Calculated properties

Calculations on the Hf-Co-Cu compound Hf3Co8Cu [No. 160] with r2SCAN+DMFT at 600 K with a fixed double counting, paramagnetic, with an assumed rate for phonons (remark: with mostly assumed scattering) yield a dc resistivity ρ at T = 600 K (DMFT) of 94 μΩ-cm and a thermopower at 600 K from DMFT of -25.1 uV/K.

Calculations on NdRuO3 (neodymium ruthenium oxide) [No. 62] (double counting: following, bands: r2scan, kelvin: 600) with r2SCAN+DMFT at 600 K, paramagnetic, with an assumed rate for phonons yield a dc resistivity ρ at T = 600 K (DMFT) of 695 μΩ-cm.